Calculated properties

Crystal	Symmetry	Functional	Result
Al₂GaInSb₃As	Cm, no. 8	MACE-MPA-0 (machine-learned potential)	cell volume V 380.2 Å³; number of formula units Z 2
alpha-quartz silica	-	GGA-PBE	conventional cell volume 120.9 Å³; number of formula units Z 3; volume per atom 13.43 Å³
Cd₅PbTe₃S₃	P1, no. 1	SOGGA	volume of the conventional unit cell 358.0 Å³; number of atoms in the cell 12
TiTaMo2	Pmmm	MS-PBEl	volume of the unit cell 64.69 Å³; number of formula units Z 1; volume per atom 16.17 Å³
BeZnSe₂ (beryllium zinc selenide)	I4̄2d, no. 122	PET-MAD-S 1.6 (machine-learned potential)	unit-cell volume (16 atoms) 315.7 Å³
TiV2S4	C2/m	r²SCAN	unit-cell volume 239.1 Å³; number of formula units Z 2; volume per atom 17.08 Å³
AsPTe3	C2/m	PBE+D3(BJ)	unit cell volume (Z = 4) 524.5 Å³; volume per atom 26.22 Å³
Ti2NiB2	Cmmm	HSE	volume of the conventional unit cell (Z = 2) 103.8 Å³; volume per atom 10.38 Å³
YNbCo intermetallic	P4/nmm, no. 129	r²SCAN	unit cell volume 1476 Å³; number of atoms in the cell 78
LiVO3	C2/c	r²SCAN	unit cell volume 403.6 Å³; number of formula units Z 8; volume per atom 10.09 Å³
C15 Cr₂Zr	-	vdW-DF3-opt2	unit cell volume 355.2 Å³; number of formula units Z 8
Ti₃AgC (titanium silver carbide)	Pm3̄m, no. 221	r²SCAN	unit-cell volume (5 atoms) 73.35 Å³
In₃AlS₆ (indium aluminum sulfide)	R3, no. 146	MS-PBEl	unit cell volume (hexagonal axes) 637.5 Å³; number of formula units Z 3
1T-lithium titanium disulfide	-	HSE	unit cell volume (Z = 1) 62.24 Å³
ScNb₄Cu intermetallic	P4/mmm, no. 123	r²SCAN	cell volume V 106.4 Å³; number of atoms in the cell 6; volume per atom 17.73 Å³
PtWS₃Se	Cm, no. 8	r2SCAN+rVV10	volume of the unit cell (12 atoms) 238.3 Å³; volume per atom 19.86 Å³
Zr₂PdAu intermetallic	Fm3̄m, no. 225	GGA-PBEsol	unit cell volume 300.2 Å³; number of atoms in the cell 16
ScLaI₂Br₂	Pm, no. 6	r2SCAN+D3(BJ)-ATM	volume of the conventional unit cell (Z = 1) 203.7 Å³
PaS₂O₈Br	P3̄m1, no. 164	r²SCAN	cell volume 184.2 Å³; number of formula units Z 1; volume per atom 15.35 Å³
CaIrH₆ (calcium iridium hydride)	R3m, no. 160	r²SCAN	unit cell volume (hexagonal axes, Z = 3) 268.6 Å³
Fe13Ir3	P4/mmm	r²SCAN	unit-cell volume 199.4 Å³; number of atoms in the cell 16; volume per atom 12.46 Å³
Fe₃VO₆ (iron vanadium oxide)	R32, no. 155	r2SCAN+U	volume of the unit cell (hexagonal axes, 60 atoms) 609.0 Å³
Ru₄GeSi₃	R3, no. 146	GGA-PBE	unit cell volume (hexagonal axes) 326.9 Å³; number of formula units Z 3; volume per atom 13.62 Å³
t-zirconia	-	GGA-PBEsol	cell volume 66.54 Å³; number of atoms in the cell 6